Simulation summary

Task: estimate the r2SCAN+rVV10 result for AlF3 (01-12)/ferroelectric orthorhombic HfO2 (100).
Answer: interfacial work of separation 1.72 J m-2, minimum distance across the interface d_min 1.83 Å and dipole potential step across the interface 1.82 eV

Task: estimate the r2SCAN+rVV10 result for Cs2EuNb6Br18 in R-3.
Answer: shortest Nb–Br distance 2.60 Å, shortest Eu–Br distance 2.98 Å and shortest Cs–Br distance 3.62 Å

Q: What does r²SCAN give for a (001)-oriented surface of AlHo2 in Pnma, No. 62 (outermost layer Ho, subsurface Al)?
A: The mean tensile surface stress (τ11 + τ22)/2 is 0.6 N/m.

Task: estimate the r2SCAN+rVV10 result for HfS4U in Imma, No. 74.
Answer: μ_U 1.87 μ_B and μ_Hf 0.03 μ_B

Task: estimate the the study of doping limits (r2SCAN+rVV10, against HSE06's band edges) result for MgHg2Te3 in Cc.
Answer: depth of the n-type pinning level below the bottom of the conduction band -0.087 eV and E_pin(p-type) − E_VBM 0.02 eV

Q: What does r2SCAN with HSE06 band edges give for vanadium at the Zn position in HgS3Zn2 in Fdd2, No. 43 (Wyckoff position 8a (0, 0, 1.0))?
A: The zero-phonon energy for electron capture at a centre of charge +2 is 1.77 eV, the relaxation energy for electron capture in charge state +2 is 0.34 eV, the mean phonon energy ħω for electron capture at q = +2 is 36 meV, the lower-bound estimate of the Huang–Rhys parameter S for electron trapping in charge state +2 is 9.7, the classical activation energy for non-radiative electron capture by a centre of charge +2 is 1.48 eV and the Eem (radiative e⁻ capture, initial charge +2) is 1.43 eV.

Task: estimate the HSE result for AuAlSe2 in Ibam.
Answer: computed energy gap 2.03 eV

Q: What does r2SCANh give for P4Se11TeTi2 in P1, No. 1?
A: The total magnetic moment per atom is 0.00 Bohr magnetons per atom.

Task: estimate the HISS result for a (10-10)-oriented surface of Al2Mo3Ti3 in R32, No. 155 (8.1 Å thick film).
Answer: E_vac − EF 3.93 eV

Q: What does r2SCAN+U+rVV10 give for O1-nickel dioxide in P-3m1, No. 164 (temperature: 300 K)?
A: The a-axis phonon thermal conductivity κph is 420 W/(m·K), the phonon thermal conductivity along b is 420 W/(m·K) and the phonon thermal conductivity parallel to c is 5.4 W/(m·K).

Q: What does r2SCAN+U give for CuF6NiPb in P-31c, No. 163?
A: The μ_F is 0.00 μ_B.

Task: estimate the r²SCAN result for Sr6ON2F3 in C2/m.
Answer: shear modulus μ 18.4 GPa, E-modulus 49.7 GPa, Poisson's ratio (μ) 0.35, volumetric mass density 4.47 g/cm^3, bulk modulus −V(∂P/∂V) 55.1 GPa and A^U 18

Task: estimate the r²SCAN result for NiPd2Pt2 in I4/mmm, No. 139.
Answer: electric field gradient (EFG) Vzz at nickel nuclei 1.51 ×10²¹ V/m², ηQ(Ni) 0.00, absolute value of the nuclear quadrupole coupling constant of nickel 5.93 MHz, highest pure quadrupole resonance frequency of nickel 2.96 MHz, electric field gradient (EFG) Vzz at palladium nuclei -0.99 ×10²¹ V/m² and ηQ(Pd) 0.00

Task: estimate the r²SCAN result for Cr4Ir3Rh in Pmma, No. 51.
Answer: Cr 3d projected DOS at the Fermi level (states/eV per Cr atom) 0.75, Rh 4d projected DOS at the Fermi level (states/eV per Rh atom) 0.49 and Ir 5d projected DOS at the Fermi level (states/eV per Ir atom) 0.48

Q: What does r²SCAN give for CsO8PdTc2 in C2/m, No. 12?
A: The μ_Pd is 0.65 μ_B.

Q: What does r²SCAN give for Ba2ClO4V in Pbcm, No. 57?
A: The electric field gradient (EFG) Vzz at vanadium nuclei is 3.33 ×10²¹ V/m², the ηQ(V) is 0.02, the absolute value of the nuclear quadrupole coupling constant of vanadium is 4.18 MHz, the highest pure quadrupole resonance frequency of vanadium is 0.896 MHz, the electric field gradient (EFG) Vzz at chlorine nuclei is -1.80 ×10²¹ V/m² and the ηQ(Cl) is 0.47.

Q: What does r2SCAN+U give for La2NiO6Sc in P21/c, No. 14?
A: The me* is 1.10 m_e.

Q: What does GFN1-xTB (tight binding) give for CGeSi10 in P3m1, No. 156 (under biaxial strain of -3% in the (0001) plane)?
A: The lowest Γ-point phonon frequency excluding acoustic modes (imaginary reported as negative) is 54.25 cm-1.

Task: estimate the r²SCAN result for Ge2LaNi2 in P4/nmm, No. 129.
Answer: bare plasma frequency ωpl 4.35 eV, Fermi velocity vF (rms) 4.32 ×10⁵ m/s, ρ0λ product 11.8 ×10⁻¹⁶ Ω m², smallest principal plasma frequency 3.23 eV, largest principal value of ωp 4.82 eV and resistivity–mean free path product along the best axis 9.61 ×10⁻¹⁶ Ω m²

Q: What does DFT-LDA give for MnPd9Ta2 in P4/mmm, No. 123?
A: The total magnetic moment per atom is 0.41 Bohr magnetons per atom.

Task: estimate the r2SCAN + spin-orbit coupling result for p-type conduction in zinc(II) sulfide (ZnS) in P63mc, No. 186.
Answer: Seebeck coefficient (1e+20 cm⁻³ doping, 600 K) 285 μV K⁻¹

Q: What does r2SCAN+rVV10 give for β-zinc dichloride in P21/c, No. 14?
A: The shortest Zn–Cl distance is 2.27 Å.

Task: estimate the HSE result for calcium fluoride (CaF2) in P63/mmc, No. 194.
Answer: length of lattice vector a 3.863 Å, unit-cell parameter c 5.795 Å, volumetric mass density 3.462 g/cm^3, mean NN distance 2.373 Å, shortest center-to-vertex distance in the F coordination polyhedron 2.230 Å and largest F–ligand distance in the first coordination shell 2.898 Å
Experimentally, CaF2 (fluorite, Fm-3m) has a density of 3.181 g/cm³ (298 K).

Q: What does r²SCAN give for BaMgPt2Al in I-4m2?
A: The C11 is 114 GPa, the C12 is 52.2 GPa, the C13 is 65.6 GPa, the C33 is 108 GPa, the C44 is 32.8 GPa and the C66 is 24.9 GPa.